Formula & Space group & Case & Functional & Remark & Result \\
\hline
Sc5Ni4Zn (110) surface & P4/mmm & 6.7 Å film & r²SCAN & doubtful & electronic DOS in a window of about ±0.2 eV centered on the Fermi energy 0.746 states/eV per atom \\
Mg6LaTi & P4/mmm & - & GGA-PBEsol & not the ground state & electronic DOS in a window of about ±0.2 eV centered on the Fermi energy 0.687 states/eV per atom; spin polarization P close to the Fermi level 10.97 %; G_VRH 28.40 GPa; modulus of elasticity (Hill average) 69.23 GPa; elastic stiffness coefficient c11 95.98 GPa; elastic stiffness coefficient c12 -0.90 GPa \\
NbRu2Ni3Al4 & P4mm & - & WC & - & electronic DOS in a window of about ±0.2 eV centered on the Fermi energy 0.573 states/eV per atom \\
ZrRhNiCu & Pmmm & +1.5% uniaxial strain along [001] & WC & - & electronic DOS in a window of about ±0.2 eV centered on the Fermi energy 0.267 states/eV per atom; mean Fermi velocity ⟨v_F⟩ 3.232 10⁵ m/s \\
Zr2Rh4NiIr & Cmmm & - & r²SCAN & - & electronic DOS in a window of about ±0.2 eV centered on the Fermi energy 0.775 states/eV per atom \\
Fe2Co3Ga & C2/m & - & PBEsol+SOC & - & electronic DOS in a window of about ±0.2 eV centered on the Fermi energy 0.775 states/eV per atom; maximum spin magnetic moment on a single atom 2.497 μ_B; magnitude of the largest atomic orbital magnetic moment 0.071 μ_B \\
In3Te2 & R-3m & (11-20) surface, 8.6 Å film & HSE & - & electronic DOS in a window of about ±0.2 eV centered on the Fermi energy 0.332 states/eV per atom \\
LaTiPt2Zn & I-4m2 & - & HSE & - & electronic DOS in a window of about ±0.2 eV centered on the Fermi energy 0.737 states/eV per atom \\
TaAlSi & P3112 & - & LDA (VWN) & - & electronic DOS in a window of about ±0.2 eV centered on the Fermi energy 0.447 states/eV per atom \\
1T-NbSe2 & - & - & rVV10 & - & electronic DOS in a window of about ±0.2 eV centered on the Fermi energy 0.643 states/eV per atom; mean Fermi velocity ⟨v_F⟩ 4.312 10⁵ m/s \\
Pd2Ga & I4/mcm & - & r²SCAN & - & electronic DOS in a window of about ±0.2 eV centered on the Fermi energy 0.367 states/eV per atom \\
Ta2Se3 & P2_1/m & +1.5% biaxial strain in the (100) plane, other dimensions held & MS-PBEl & - & electronic DOS in a window of about ±0.2 eV centered on the Fermi energy 0.448 states/eV per atom \\
HgSn2Se2Te & P3m1 & - & GGA-PBEsol & - & electronic DOS in a window of about ±0.2 eV centered on the Fermi energy 0.329 states/eV per atom \\
Sc4PdAu2Ga & R-3m & - & r2SCAN-L & - & electronic DOS in a window of about ±0.2 eV centered on the Fermi energy 0.708 states/eV per atom \\
Ta3Sb & Pm-3m & - & GGA-PBEsol & doubtful & electronic DOS in a window of about ±0.2 eV centered on the Fermi energy 0.295 states/eV per atom; mean Fermi velocity ⟨v_F⟩ 3.652 10⁵ m/s \\
CuPt4 & I4/m & - & GGA-PBEsol & - & electronic DOS in a window of about ±0.2 eV centered on the Fermi energy 1.262 states/eV per atom; G_VRH 71.61 GPa; modulus of elasticity (Hill average) 197.0 GPa; elastic stiffness coefficient c11 338.2 GPa; elastic stiffness coefficient c12 216.1 GPa; elastic stiffness coefficient c13 237.2 GPa \\